crystal & functional & remark & electron Schottky barrier [eV] & hole Schottky barrier [eV] \\
\hline
Fm-3m VH2(111) on P63/mmc MnTe(10-10) & r²SCAN+rVV10 with HSE06 band edges & this method failed a lab check: a barrier's change between two metals on one substrate & 0.51 & 0.55 \\